DFT results

Task: estimate the r²SCAN+rVV10 with HSE06 band edges result for F on S's site in CsTmS2 in R-3m (in the growth that favours it most).
Answer: formation energy for EF in the middle of the band gap -0.41 eV

Q: What does r²SCAN+rVV10 shifted to the HSE06 gap give for KLiTeI6 in P312?
A: The calculated absorption onset relative to the band gap is 0.02 eV, the threshold energy for direct absorption of 10 per micrometer is 2.62 eV, the direct contribution to the absorption coefficient at 589 nm is 0.00 per μm and the ideal PCE at 0.5 μm absorber thickness (direct transitions only) is 12.4 %.

Task: estimate the DD-RSH-CAM result for Cd vacancy in Cd4TeSe2S in I-42m (remark: further charges may be stable).
Answer: (3+/2+) triple donor level above the valence band 0.05 eV, (3+/2+) triple donor level below the conduction band 1.96 eV, (2+/0) transition level above the valence band 0.76 eV, (2+/0) transition level below the conduction band 1.25 eV, (0/2-) transition level above the valence band 1.13 eV and (0/2-) transition level below the conduction band 0.87 eV

Task: estimate the MEAM (force field) result for Pt7Ni in Fm-3m (ε_biax = +2% in the (001) plane).
Answer: lowest ω_opt(Γ) (< 0 if imaginary) 76.64 cm^-1

Q: What does DFT-LDA give for Pt4Rh2NiAl7 in C2/m (remark: doubtful: it includes the strain energy of another functional's geometry)?
A: The enthalpy of formation is -0.97 eV/atom.

Q: What does r2SCAN meta-GGA give for TiTaW3 in Cm?
A: The CIE L* is 79, the color coordinate a* is 1, the b* value is 3 and the CIELAB chroma C* is 3.

Task: estimate the r²SCAN with HSE06's shift result for boron-carbon-nitrogen glass (43 at.% B, 28 at.% C and 29 at.% N, 3.231 g/cc) (remark: a learned potential made the glass; this method failed a lab check: refractive index).
Answer: real part of the refractive index at 633 nm 2.662

Q: What does r²SCAN with HSE06 band edges give for a vacancy on the O sublattice in Sb3O4F in P2_1/c (4e Wyckoff site, (x, y, z) = (0.38, 0.17, 0.53)) (remark: further charges may be stable)?
A: The free-to-bound emission linewidth at room temperature (electron capture in charge state +2) is 0.67 eV.

Task: estimate the r²SCAN+U result for Cs7Fe2O8 in P2_1/c.
Answer: single-crystal elastic constant C46 1.5 GPa

Task: estimate the r²SCAN+rVV10 result for Cs10O3Br4 in I4/mmm.
Answer: average electron effective mass 0.43 m₀

Task: estimate the r²SCAN+rVV10 result for P4_12_12 Ti5Si4(001) grown on I4/mmm Ca4Bi2O(001).
Answer: shortest distance across the interface 2.77 Å and interfacial dipole -0.0790 eV

Q: What does r²SCAN0 give for rocksalt BaS in Fm-3m?
A: The static dielectric constant is 12.1.
As measured, it has a static permittivity of 11.3.